First-principles data

compound & symmetry & functional & plasma frequency [eV] & root-mean-square Fermi velocity [×10⁵ m/s] & bulk resistivity × electron mean free path [×10⁻¹⁶ Ω m²] & lowest free-carrier plasma energy [eV] & ωp,max [eV] & ρλ product along the best axis [×10⁻¹⁶ Ω m²] \\
\hline
NiCo3Y2Ge4 & P-4m2 & DFT (r2SCAN) & 3.83 & 3.74 & 13.2 & 2.62 & 4.31 & 10.9 \\
V2NbSi & Cmcm & DFT (r2SCAN) & 3.29 & 3.24 & 15.7 & 3.23 & 3.39 & 14.0 \\
Ba2CaAg3Sb4 & P-4m2 & r2SCAN+rVV10 & 3.98 & 12.2 & 39.8 & 0.19 & 4.87 & 26.6 \\
Sc6AsS4 & Cmcm & DFT (r2SCAN) & 2.35 & 2.52 & 25.0 & 2.13 & 2.53 & 23.0 \\